DFT results

RuPtP (F-43m, cubic) by PET-OMat-S (machine-learned potential) → shear modulus (Hill average) 88.40 GPa, Young's modulus (Hill average) 234.9 GPa, elastic constant C11 491.6 GPa, elastic constant C12 96.59 GPa, elastic constant C44 48.08 GPa, Poisson's ratio (Hill average) 0.329
Al2CS (I-42d, tetragonal) by SevenNet-l3i5 (machine-learned potential) → shear modulus (Hill average) 52.42 GPa, Young's modulus (Hill average) 136.8 GPa, elastic constant C11 160.1 GPa, elastic constant C12 98.13 GPa, elastic constant C13 95.99 GPa, elastic constant C33 151.6 GPa
Hg6S2Te3Se (P1, triclinic) by GGA-PBEsol → shear modulus (Hill average) 14.27 GPa, Young's modulus (Hill average) 38.96 GPa, highest zone-centre vibration of the computed cell 248.6 cm⁻¹, energy of mixing from Hg3SSe2 and Hg3STe2 in the Cc structure 2.895 meV/atom, Poisson's ratio (Hill average) 0.365, longitudinal speed of sound in a polycrystal 2.916 km/s
MgCuN (P42/mmc, tetragonal) by GGA-PBEsol → shear modulus (Hill average) 59.81 GPa, Young's modulus (Hill average) 154.5 GPa, elastic constant C11 355.4 GPa, elastic constant C12 75.85 GPa, elastic constant C13 44.42 GPa, elastic constant C33 160.5 GPa
BaPtTe (Cmcm) by GGA-PBEsol → shear modulus (Hill average) 28.13 GPa, Young's modulus (Hill average) 73.73 GPa, Poisson's ratio (Hill average) 0.311, longitudinal speed of sound in a polycrystal 3.362 km/s, transverse speed of sound in a polycrystal 1.762 km/s, elastic Debye temperature 193.0 K
Mn6Sn2CN (C2/m, monoclinic) by SevenNet-l3i5 (machine-learned potential) → shear modulus (Hill average) 68.04 GPa, Young's modulus (Hill average) 180.9 GPa, highest zone-centre vibration of the computed cell 675.8 cm⁻¹, energy of mixing from Mn3SnN and Mn3SnC in the Cmcm structure -9.622 meV/atom, Poisson's ratio (Hill average) 0.330, longitudinal speed of sound in a polycrystal 5.786 km/s
Ge4SnSe2Te3 (R-3m, rhombohedral) by PET-OMat-S (machine-learned potential) → shear modulus (Hill average) 28.49 GPa, Young's modulus (Hill average) 70.56 GPa, elastic constant C11 81.94 GPa, elastic constant C12 21.23 GPa, elastic constant C13 32.96 GPa, elastic constant C33 66.58 GPa
TaNb2WP4 (Pmm2, orthorhombic) by PET-OMat-S (machine-learned potential) → shear modulus (Hill average) 109.3 GPa, Young's modulus (Hill average) 277.0 GPa, Poisson's ratio (Hill average) 0.267, longitudinal speed of sound in a polycrystal 6.204 km/s, transverse speed of sound in a polycrystal 3.500 km/s, elastic Debye temperature 463.1 K
Na3ZnF6 (R3, rhombohedral) by GGA-PBEsol → shear modulus (Hill average) 17.73 GPa, Young's modulus (Hill average) 47.03 GPa, elastic constant C11 76.86 GPa, elastic constant C12 41.23 GPa, elastic constant C13 32.34 GPa, elastic constant C33 52.07 GPa
V2MoO6 (P42/mnm, tetragonal) by PET-OMat-S (machine-learned potential) (remark: doubtful: it relaxed to a cell whose proportions differ from the given one's by over 8%) → shear modulus (Hill average) 96.42 GPa, Young's modulus (Hill average) 251.6 GPa, elastic constant C11 291.3 GPa, elastic constant C12 187.7 GPa, elastic constant C13 150.2 GPa, elastic constant C33 373.8 GPa
PdAl2 (Fm-3m, cubic) by PET-OMAD-S (machine-learned potential) → shear modulus (Hill average) 44.61 GPa, Young's modulus (Hill average) 119.3 GPa, elastic constant C11 170.7 GPa, elastic constant C12 97.45 GPa, elastic constant C44 50.92 GPa, Poisson's ratio (Hill average) 0.337
Cs2AsF5 (I4mm, tetragonal) by DFT-LDA → shear modulus (Hill average) 7.89 GPa, Young's modulus (Hill average) 21.18 GPa, elastic constant C11 31.13 GPa, elastic constant C12 15.51 GPa, elastic constant C13 18.68 GPa
Ni2SnSb (P-6m2, hexagonal) by MACE-MPA-0 (machine-learned potential) → shear modulus (Hill average) 50.88 GPa, Young's modulus (Hill average) 131.4 GPa, elastic constant C11 163.3 GPa, elastic constant C12 91.92 GPa, elastic constant C13 66.90 GPa, elastic constant C33 169.3 GPa
Sc3RhGaAl2SnGe (Ima2, orthorhombic) by PET-MAD-S 1.6 (machine-learned potential) → shear modulus (Hill average) 57.78 GPa, Young's modulus (Hill average) 143.6 GPa, highest zone-centre vibration of the computed cell 369.6 cm⁻¹, energy relative to the Pm order 1.386 meV/atom, Poisson's ratio (Hill average) 0.243, longitudinal speed of sound in a polycrystal 5.533 km/s
Sr2Cu2PAs (P-6m2, hexagonal) by PET-OMat-S (machine-learned potential) → shear modulus (Hill average) 40.49 GPa, Young's modulus (Hill average) 99.21 GPa, elastic constant C11 138.6 GPa, elastic constant C12 32.65 GPa, elastic constant C13 33.52 GPa, elastic constant C33 81.08 GPa
Na4Si3Ge (Pmm2, orthorhombic) by PET-OMAD-S (machine-learned potential) → shear modulus (Hill average) 17.18 GPa, Young's modulus (Hill average) 42.97 GPa, Poisson's ratio (Hill average) 0.250, longitudinal speed of sound in a polycrystal 4.855 km/s, transverse speed of sound in a polycrystal 2.802 km/s, elastic Debye temperature 322.9 K
PbGe9Si2 (P3m1, trigonal) by PET-MAD-S 1.6 (machine-learned potential) → shear modulus (Hill average) 34.81 GPa, Young's modulus (Hill average) 87.64 GPa, elastic constant C11 109.0 GPa, elastic constant C12 38.19 GPa, elastic constant C13 29.85 GPa, elastic constant C33 132.7 GPa
BaCaTi2O6 (R3, rhombohedral) by MACE-MPA-0 (machine-learned potential) → shear modulus (Hill average) 52.83 GPa, Young's modulus (Hill average) 137.8 GPa, highest zone-centre vibration of the computed cell 695.6 cm⁻¹, energy of mixing from CaTiO3 and BaTiO3 in the R-3 structure 8.694 meV/atom, Poisson's ratio (Hill average) 0.304, longitudinal speed of sound in a polycrystal 6.441 km/s
Mg4Zn3O7 (Imm2, orthorhombic) by MACE-MPA-0+D3(BJ) (machine-learned potential) → shear modulus (Hill average) 93.95 GPa, Young's modulus (Hill average) 238.1 GPa, Poisson's ratio (Hill average) 0.267
Ga2AlInSe6 (Cm, monoclinic) by SevenNet-0+D3(BJ) (machine-learned potential) → shear modulus (Hill average) 16.01 GPa, Young's modulus (Hill average) 41.62 GPa, highest zone-centre vibration of the computed cell 296.1 cm⁻¹, energy of mixing from GaAlSe3 and GaInSe3 in the Cmc21 structure 6.826 meV/atom, Poisson's ratio (Hill average) 0.300
Ti2Co3Ir3 (R-3m, rhombohedral) by MACE-MPA-0 (machine-learned potential) → shear modulus (Hill average) 117.0 GPa, Young's modulus (Hill average) 300.9 GPa, elastic constant C11 424.8 GPa, elastic constant C12 160.0 GPa, elastic constant C13 127.5 GPa, elastic constant C33 429.4 GPa
CuZnHgBS4 (I-4, tetragonal) by PET-OMAD-S (machine-learned potential) → shear modulus (Hill average) 35.19 GPa, Young's modulus (Hill average) 93.05 GPa, elastic constant C11 123.5 GPa, elastic constant C12 77.02 GPa, elastic constant C13 70.71 GPa, elastic constant C33 105.3 GPa
BeCdSe2 (Pmn21, orthorhombic) by PET-MAD-S 1.6 (machine-learned potential) → shear modulus (Hill average) 28.94 GPa, Young's modulus (Hill average) 74.38 GPa, Poisson's ratio (Hill average) 0.285, longitudinal speed of sound in a polycrystal 4.298 km/s, transverse speed of sound in a polycrystal 2.356 km/s, elastic Debye temperature 278.1 K
Hg3Zn2Te5 (Imm2) by Stillinger-Weber (force field) → shear modulus (Hill average) 16.24 GPa, Young's modulus (Hill average) 43.59 GPa, Poisson's ratio (Hill average) 0.342, longitudinal speed of sound in a polycrystal 3.060 km/s, transverse speed of sound in a polycrystal 1.498 km/s, elastic Debye temperature 158.7 K